First-principles data

r2SCAN+rVV10 predicts that Cs3OsN3 in No. 176 has a unit cell volume (Z = 2) of 407.8 Å³.
HSE06+D3 predicts that GeNH6F in No. 160 has a conventional cell volume (hexagonal axes, 27 atoms) of 281.7 Å³.
HSEsol gives Sr2CdO2Cl2 in No. 12 a cell volume V (Z = 2) of 294.8 Å³.
SevenNet-l3i5 (machine-learned potential) predicts that LaTiPt2Zn in No. 119 has a cell volume of 200.1 Å³ and a number of atoms in the cell of 10.
r2SCAN gives PdNiSi in No. 189 a unit cell volume of 111.9 Å³ and a number of atoms in the cell of 9.
r2SCAN+D3(BJ) predicts that B2NP in No. 38 has a unit cell volume of 300.6 Å³ and a number of atoms in the cell of 24.
r2SCAN+U gives CuCoF3 in P-1 a conventional cell volume of 932.8 Å³ and a number of atoms in the cell of 80.
MACE-MPA-0+D3(BJ) (machine-learned potential) gives Zr3GeO8 in No. 38 a cell volume of 269.8 Å³ and a number of atoms in the cell of 24.
PET-MAD-S 1.6 (machine-learned potential) gives BaGe6N8 in No. 44 a cell volume of 414.7 Å³ and a number of atoms in the cell of 30.
r2SCAN gives Sc6MgPd5 in Immm a volume of the unit cell (Z = 2) of 443.3 Å³.
PBEsol predicts that Ca4Ag3Ge in No. 166 has a conventional cell volume (hexagonal axes, Z = 3) of 569.6 Å³.
r2SCAN gives BaCuPS4 in I-4 a cell volume of 367.0 Å³ and a number of formula units Z of 2.
PBEsol gives TiWAl6 in No. 123 a volume of the unit cell of 120.7 Å³, a number of formula units Z of 1 and a volume per atom of 15.08 Å³.
r2SCAN gives MgCoSi in No. 74 a volume of the unit cell (Z = 4) of 159.4 Å³.
HSE06 predicts that BaPdO2 in P4/mmm has a unit cell volume of 63.12 Å³ and a number of atoms in the cell of 4.
r2SCAN gives delta-ZrH2 in Fm-3m a unit cell volume of 110.5 Å³ and a number of atoms in the cell of 12.